Calculated properties

FeRuAl₂ (I4/mmm) / DFT (r2SCAN) / bulk modulus K 181 GPa
Na₂LiHg (F4̄3m) / DFT (r2SCAN) / net spin moment 0.0 μB/atom
tin(IV) oxide (I4/m) / r2SCAN+rVV10 / ρ 5.58 g/cc / E_hull (compound itself excluded from the hull) 132 meV/atom / cohesive energy E_c 4.88 eV atom⁻¹ [lab value: SnO2 (P42/mnm): density = 6.99 g/cm³, cohesive energy = 4.76 eV per atom (heats of formation)]
In₂PSb (P4̄m2) / DFT-PBEsol / volume per atom 30 Å³ per atom
KGd(CO₃)₂ (C2/c) / DFT (r2SCAN) (remark: the magnetic order is undecided) / net spin moment 0.0 μB/atom
CaYAu2 (Fm-3m) / DFT-PBE / ρ 9.24 g/cc / E_hull (compound itself excluded from the hull) 32 meV/atom / cohesive energy E_c 3.87 eV atom⁻¹ / electronic DOS g(E_F) 0.72 per eV per atom
Ra₂BaUO₆ (P2₁/c) / DFT (r2SCAN) / shear modulus of elasticity 31 GPa / modulus of elasticity in tension 82 GPa
RbLaO₂ (R3̄m) / DFT (r2SCAN) / average electron effective mass 0.70 m₀
CdZn₃S₃Se (R3m) / HSE06@PBE / calculated smallest direct gap 2.568 eV
rock-salt calcium monosulfide, uniaxial strain ε = +1% along [001] / DFT-PBEsol (remark: doubtful) / average electron effective mass 0.40 m₀
MoAsTe₂ (P3̄m1) / HSE06 with spin-orbit coupling / calculated E_gap 1.0 eV
sulfur(II) bromide (Fdd2) / hybrid DFT (HSE06) / calculated min. direct gap 2.80 eV
GaAlP2 (P-4m2), +1% biaxial strain in the (001) plane / DFT-PBEsol / average electron effective mass 0.29 m₀
PdZr₃S₆ (P31m) / DFT (r2SCAN) (remark: without LO-TO splitting) / highest optical phonon frequency at Γ 393 cm^-1
La₂Pd₃Al₅ (Ibam) / DFT (r2SCAN) / volume per atom 20 Å³ per atom
Te₂S (C2) / r2SCAN, averaged at 300 K / average effective mass of holes 0.40 m₀